Calculated properties

formula & space group & theory & result \\
\hline
K2PtC2 & P-3m1 & r²SCAN & shortest C–C distance 1.27 angstrom; Pt–C nearest-neighbor distance 1.97 angstrom; K–C nearest-neighbor distance 3.01 angstrom \\
Ga3Ir2Sc2 & C2/m, monoclinic & r²SCAN & Ir–Ga nearest-neighbor distance 2.53 angstrom; Sc–Ir nearest-neighbor distance 2.80 angstrom \\
Cu2O4Sm & C2/c, monoclinic & r²SCAN & Cu–O nearest-neighbor distance 1.84 angstrom; Sm–O nearest-neighbor distance 2.41 angstrom \\
KLaSe2 & R-3m, rhombohedral & r2SCAN+rVV10 & La–Se nearest-neighbor distance 3.02 angstrom; K–Se nearest-neighbor distance 3.33 angstrom \\
O4PdScZn & C2/c, monoclinic & r²SCAN & Zn–O nearest-neighbor distance 1.98 angstrom; Pd–O nearest-neighbor distance 2.05 angstrom; Sc–O nearest-neighbor distance 2.09 angstrom \\
C11H14N2O5 & P-1, triclinic & r2SCAN+rVV10 & H–O nearest-neighbor distance 1.00 angstrom; H–N nearest-neighbor distance 1.02 angstrom; C–H nearest-neighbor distance 1.08 angstrom; O–N nearest-neighbor distance 1.22 angstrom; C–O nearest-neighbor distance 1.35 angstrom; shortest C–C distance 1.39 angstrom \\
half-Heusler CoHfSb & - & r²SCAN & Co–Sb nearest-neighbor distance 2.61 angstrom; Hf–Co nearest-neighbor distance 2.61 angstrom \\
Ga4In3MgSr2 & P-4m2, tetragonal & r²SCAN & In–Ga nearest-neighbor distance 2.66 angstrom; Mg–Ga nearest-neighbor distance 2.80 angstrom; Sr–In nearest-neighbor distance 3.50 angstrom \\
Ag2Ge4Pd2Sr3 & Immm, orthorhombic & r²SCAN & shortest Ge–Ge distance 2.45 angstrom; Pd–Ge nearest-neighbor distance 2.51 angstrom; Ag–Ge nearest-neighbor distance 2.59 angstrom; Sr–Ag nearest-neighbor distance 3.36 angstrom; Sr–Pd nearest-neighbor distance 3.36 angstrom \\
CaLa4Y5 & C2/m, monoclinic & r²SCAN & La–Y nearest-neighbor distance 3.61 angstrom; shortest La–La distance 3.65 angstrom; shortest Y–Y distance 3.68 angstrom; Ca–Y nearest-neighbor distance 3.69 angstrom \\
SrAlP & Pnma & r²SCAN & Al–P nearest-neighbor distance 2.42 angstrom; Sr–P nearest-neighbor distance 3.02 angstrom \\
Ag4Ca2Sr3 & C2/m, monoclinic & r²SCAN & shortest Ag–Ag distance 2.82 angstrom; Ca–Ag nearest-neighbor distance 3.02 angstrom; Sr–Ag nearest-neighbor distance 3.39 angstrom \\
Ge2IrMg4Pd & P-6m2, hexagonal & r²SCAN & Ir–Ge nearest-neighbor distance 2.50 angstrom; Pd–Ge nearest-neighbor distance 2.50 angstrom; shortest Mg–Mg distance 2.79 angstrom; Mg–Ir nearest-neighbor distance 2.84 angstrom \\
MnSe4Sn & P2/m, monoclinic & r2SCAN+rVV10 & Mn–Se nearest-neighbor distance 2.52 angstrom; Sn–Se nearest-neighbor distance 2.68 angstrom \\
Nb2SbZr & Cmcm, orthorhombic & r²SCAN & Nb–Sb nearest-neighbor distance 2.83 angstrom; shortest Nb–Nb distance 2.85 angstrom; Zr–Sb nearest-neighbor distance 2.93 angstrom \\
Ru2ScSi2 & Pbcm, orthorhombic & r²SCAN & Ru–Si nearest-neighbor distance 2.32 angstrom; Sc–Si nearest-neighbor distance 2.72 angstrom \\
TaVGaC & P-3m1 & r²SCAN & V–C nearest-neighbor distance 2.04 angstrom; Ta–C nearest-neighbor distance 2.16 angstrom; V–Ga nearest-neighbor distance 2.69 angstrom \\
Mg4Si3Sr & P4/mmm, tetragonal & r²SCAN & shortest Si–Si distance 2.42 angstrom; Mg–Si nearest-neighbor distance 2.73 angstrom; Sr–Si nearest-neighbor distance 3.41 angstrom \\
AsIn3O7 & C2221, orthorhombic & r²SCAN & As–O nearest-neighbor distance 1.81 angstrom; In–O nearest-neighbor distance 2.11 angstrom \\
Br8In3MnRb3 & R-3m, rhombohedral & r2SCAN+U+rVV10 & Mn–Br nearest-neighbor distance 2.74 angstrom; In–Br nearest-neighbor distance 3.27 angstrom; Rb–Br nearest-neighbor distance 3.35 angstrom \\
Mn(SCN)2·4H2O & P21/c, monoclinic & r2SCAN+rVV10 & H–O nearest-neighbor distance 0.97 angstrom; N–C nearest-neighbor distance 1.17 angstrom; C–S nearest-neighbor distance 1.63 angstrom; N–Mn nearest-neighbor distance 2.09 angstrom \\
Na2O8Ru3 & C2/m, monoclinic & r²SCAN & Ru–O nearest-neighbor distance 1.93 angstrom; Na–O nearest-neighbor distance 2.33 angstrom \\
Ga8In3Sr3 & Immm, orthorhombic & r²SCAN & shortest Ga–Ga distance 2.60 angstrom; In–Ga nearest-neighbor distance 2.82 angstrom; shortest In–In distance 3.16 angstrom; Sr–Ga nearest-neighbor distance 3.30 angstrom \\
HfIr2Sc & P4/mmm, tetragonal & r²SCAN & Hf–Ir nearest-neighbor distance 2.80 angstrom; Sc–Ir nearest-neighbor distance 2.83 angstrom \\